Calculated properties

tetragonal In2GeTe (I-42d) by r2SCAN+rVV10 => mean phonon frequency ⟨ω⟩ for In atoms 108 cm^-1, mean phonon frequency ⟨ω⟩ for Ge atoms 173 cm^-1, mean phonon frequency ⟨ω⟩ for Te atoms 101 cm^-1
K2TcI6 (P21/c) by r2SCAN+rVV10 => mean phonon frequency ⟨ω⟩ for K atoms 90 cm^-1, mean phonon frequency ⟨ω⟩ for Tc atoms 152 cm^-1, mean phonon frequency ⟨ω⟩ for I atoms 76 cm^-1
PbHo2S4 (Pnma) by r²SCAN => mean phonon frequency ⟨ω⟩ for Pb atoms 48 cm^-1, mean phonon frequency ⟨ω⟩ for Ho atoms 104 cm^-1, mean phonon frequency ⟨ω⟩ for S atoms 220 cm^-1
tetragonal Hf2Si (I4/mcm) by r²SCAN => mean phonon frequency ⟨ω⟩ for Hf atoms 127 cm^-1, mean phonon frequency ⟨ω⟩ for Si atoms 322 cm^-1
rhombohedral MgCo2SbO6 (R3) by r2SCAN+U => mean phonon frequency ⟨ω⟩ for Mg atoms 318 cm^-1, mean phonon frequency ⟨ω⟩ for Co atoms 272 cm^-1, mean phonon frequency ⟨ω⟩ for Sb atoms 242 cm^-1, mean phonon frequency ⟨ω⟩ for O atoms 482 cm^-1
ZnCo2Te4 (Fd-3m) by r²SCAN => centroid of the phonon DOS 157 cm^-1, Debye temperature from the first moment of the phonon density of states 301 K, width of the largest phonon bandgap 32 cm^-1, ZPVE 29.1 meV atom⁻¹, heat capacity per unit mass at constant volume and 298 K 0.238 J g⁻¹ K⁻¹
rhombohedral Mg2NiCr3S8 (R-3m) by r²SCAN => mean phonon frequency ⟨ω⟩ for Mg atoms 262 cm^-1, mean phonon frequency ⟨ω⟩ for Ni atoms 204 cm^-1, mean phonon frequency ⟨ω⟩ for Cr atoms 235 cm^-1, mean phonon frequency ⟨ω⟩ for S atoms 254 cm^-1
cubic LaV2Al20 (Fd-3m) by r²SCAN => mean phonon frequency ⟨ω⟩ for La atoms 120 cm^-1, mean phonon frequency ⟨ω⟩ for V atoms 264 cm^-1, mean phonon frequency ⟨ω⟩ for Al atoms 241 cm^-1